DFT results

| Crystal | Method | Remark | Index of refraction (n) for 633 nm light |
|---|---|---|---|
| a-In0.64Si0.2Zn0.16O1.52 | r2SCAN with HSE06's shift | a learned potential made the glass | 1.984 |
| amorphous Ga91Mg9 oxide | r2SCAN with HSE06's shift | a learned potential made the glass | 1.874 |
| a-Sn0.72Zn0.28Ox | r2SCAN with HSE06's shift | a learned potential made the glass | 2.085 |
| a-Zr0.42Te0.58O2 | r2SCAN with HSE06's shift | a learned potential made the glass | 2.116 |
| a-Zn0.66Ga0.34O1.17 | r2SCAN with HSE06's shift | a learned potential made the glass | 1.970 |
| amorphous Si74N26 at 2.535 g/cm³ | r2SCAN with HSE06's shift | a learned potential made the glass; this method failed a lab check: refractive index | 3.611 |
| a-In0.83Sn0.17Ox | r2SCAN with HSE06's shift | a learned potential made the glass | 2.146 |